DFT results

When rhombohedral MgZnSnGeO6 in R3, no. 146 is calculated with r²SCAN, the cell volume V (hexagonal axes) is 317.6 Å³, the number of atoms in the cell is 30 and the volume per atom is 10.59 Å³. We ran r2SCAN+D3(BJ) on ordered Mg<sub>0.6</sub>Zn<sub>0.4</sub> in Immm, #71 and found that its cell volume V is 185.8 Å³, its number of atoms in the cell is 10 and its volume per atom is 18.58 Å³. We ran GGA-PBEsol on SnPb<sub>2</sub>GeSe<sub>2</sub>S<sub>2</sub> in Pm, #6 and found that its cell volume V (8 atoms) is 204.5 Å³ and its volume per atom is 25.56 Å³. We ran GGA-PBE on ZrReSi in P-62m, #189 and found that its cell volume V is 145.6 Å³ and its number of atoms in the cell is 9. We ran PET-OMat-S (machine-learned potential) on Cd4HgS4Te in Imm2 and found that its cell volume V (20 atoms) is 563.7 Å³. We ran r²SCAN on B2 MnZn in Pm-3m and found that its cell volume V is 28.20 Å³, its number of formula units Z is 1 and its volume per atom is 14.10 Å³. We ran r2SCAN-L on Mo<sub>5</sub>W in Cmmm, #65 and found that its cell volume V is 190.4 Å³ and its number of formula units Z is 2. When NaMgCoH6 in F-43m is calculated with GGA-PBEsol, the cell volume V (36 atoms) is 280.1 Å³. We ran GFN1-xTB (tight binding) on GaAl2P3 in I-4m2 and found that its cell volume V (12 atoms) is 261.2 Å³. When AlSiP<sub>3</sub> in Pnma, #62 is calculated with SOGGA, the cell volume V (Z = 4) is 345.0 Å³ and the volume per atom is 17.25 Å³. We ran LDA on LiYMo<sub>3</sub>O<sub>8</sub> in P3m1, #156 and found that its cell volume V is 144.4 Å³ and its number of atoms in the cell is 13. When BaSr<sub>2</sub>CaSe<sub>4</sub> in P2/m, #10 is calculated with PET-MAD-S 1.6+D3(BJ) (machine-learned potential), the cell volume V is 244.7 Å³ and the number of formula units Z is 1. When Pd<sub>2</sub>AuAl in P4/mmm, #123 is calculated with r²SCAN, the cell volume V is 60.47 Å³, the number of atoms in the cell is 4 and the volume per atom is 15.12 Å³. When W<sub>2</sub>Sb<sub>2</sub>O<sub>11</sub> in R32, #155 is calculated with r2SCAN+D4, the cell volume V (hexagonal axes) is 654.3 Å³, the number of formula units Z is 3 and the volume per atom is 14.54 Å³. We ran GGA-PBE on ordered Al<sub>0.5</sub>Ga<sub>0.5</sub>Sb in P-4m2, #115 and found that its cell volume V (4 atoms) is 120.5 Å³. When In<sub>4</sub>AlP<sub>4</sub>Sb in Imm2, #44 is calculated with r²SCAN, the cell volume V is 524.0 Å³, the number of atoms in the cell is 20 and the volume per atom is 26.20 Å³. When La2FeAlO6 in P4/mmm is calculated with GGA-PBEsol (remark: doubtful), the cell volume V (Z = 1) is 107.1 Å³. We ran rigid-ion Morse (force field) on SnSiO<sub>4</sub> in Immm, #71 and found that its cell volume V is 488.1 Å³, its number of formula units Z is 8 and its volume per atom is 10.17 Å³. When SiS2 in P6322 is calculated with SevenNet-l3i5 (machine-learned potential), the cell volume V is 344.0 Å³ and the number of atoms in the cell is 12. We ran r²SCAN on Cu4Cd3PbBi4 in P-43m and found that its cell volume V is 281.0 Å³ and its number of formula units Z is 1. We ran PET-OMAD-S (machine-learned potential) on In<sub>2</sub>GaAlAs<sub>4</sub> in Cm, #8 and found that its cell volume V is 408.0 Å³ and its number of formula units Z is 2. When SnH5C2PO3 in Cc is calculated with r2SCAN+rVV10, the cell volume V is 530.9 Å³, the number of formula units Z is 4 and the volume per atom is 11.06 Å³. When 6H-perovskite Ba<sub>3</sub>FeIr<sub>2</sub>O<sub>9</sub> is calculated with PBE+U, the cell volume V is 414.6 Å³ and the number of atoms in the cell is 30. We ran r²SCAN on CrAu<sub>6</sub>Zn in P4/mmm, #123 and found that its cell volume V is 134.9 Å³ and its number of formula units Z is 1. We ran HSE on HfGeW2Si2 in Amm2 and found that its cell volume V (Z = 2) is 184.9 Å³. We ran r2SCAN+rVV10 on Li<sub>2</sub>C<sub>2</sub>O<sub>4</sub>·8H<sub>2</sub>O in P-1, #2 and found that its cell volume V is 232.0 Å³ and its number of formula units Z is 1. When alpha-germanium is calculated with Tersoff (force field), the cell volume V (8 atoms) is 181.0 Å³ and the volume per atom is 22.63 Å³. We ran GGA-PBEsol on SrRuO3 in Imma and found that its cell volume V is 238.1 Å³, its number of formula units Z is 4 and its volume per atom is 11.91 Å³. When rhombohedral RbK2Cu3P2 in R-3m, no. 166 is calculated with r²SCAN, the cell volume V (hexagonal axes, Z = 3) is 568.6 Å³ and the volume per atom is 23.69 Å³. When GaAl2N2P in P3m1 is calculated with r²SCAN, the cell volume V (Z = 1) is 82.08 Å³ and the volume per atom is 13.68 Å³. When lithium molybdate(IV) in C2/m, #12 is calculated with r2SCAN+U, the cell volume V is 224.4 Å³ and the number of atoms in the cell is 24. When CuPt<sub>2</sub>NiAl<sub>4</sub> in Pmmm, #47 is calculated with GGA-PBEsol, the cell volume V (8 atoms) is 106.5 Å³.